BaLaIr (space group No. 166)
functional: r2SCAN+rVV10
real permittivity ε′ at 633 nm: 2.8
Im(ε) at 633 nm: 8.3

Pt2NbAl (space group No. 123)
functional: DFT-r2SCAN
real permittivity ε′ at 633 nm: -2.0
Im(ε) at 633 nm: 16

TaW14Mo (space group No. 65)
functional: DFT-r2SCAN
real permittivity ε′ at 633 nm: 2.5
Im(ε) at 633 nm: 26

NaTl-type LiCd
functional: DFT-r2SCAN
real permittivity ε′ at 633 nm: -12
Im(ε) at 633 nm: 2.4

La4PdAgAu2 (space group No. 166)
functional: DFT-r2SCAN
real permittivity ε′ at 633 nm: -1.6
Im(ε) at 633 nm: 15

YSc4Ni5 (space group No. 123)
functional: DFT-r2SCAN
real permittivity ε′ at 633 nm: -1.8
Im(ε) at 633 nm: 7.7

Ba2Ir2Zn3Ga (space group No. 8)
functional: DFT-r2SCAN
real permittivity ε′ at 633 nm: -6.2
Im(ε) at 633 nm: 16

AgCuGeF6 (space group No. 163)
functional: DFT-r2SCAN
real permittivity ε′ at 633 nm: 2.5
Im(ε) at 633 nm: 0.25

Ni5Cu2Al (space group I4/mmm)
functional: DFT-r2SCAN
real permittivity ε′ at 633 nm: -13
Im(ε) at 633 nm: 21

NbMo4 (space group No. 12)
functional: DFT-r2SCAN
real permittivity ε′ at 633 nm: -0.74
Im(ε) at 633 nm: 29

Ag2CuTeSe4 (space group No. 82)
functional: r2SCAN+rVV10
real permittivity ε′ at 633 nm: 1.9
Im(ε) at 633 nm: 12

MgAg12Al3 (space group No. 123)
functional: DFT-r2SCAN
real permittivity ε′ at 633 nm: -14
Im(ε) at 633 nm: 8.9

CuGa (space group No. 62)
functional: DFT-r2SCAN
real permittivity ε′ at 633 nm: -8.8
Im(ε) at 633 nm: 39

La2Zn4In3Ga (space group P-4m2)
functional: DFT-r2SCAN
real permittivity ε′ at 633 nm: -3.1
Im(ε) at 633 nm: 25

Zr2TiIr2 (space group No. 71)
functional: DFT-r2SCAN
real permittivity ε′ at 633 nm: 5.5
Im(ε) at 633 nm: 22

YZr2Ru (space group No. 71)
functional: DFT-r2SCAN
real permittivity ε′ at 633 nm: 2.2
Im(ε) at 633 nm: 22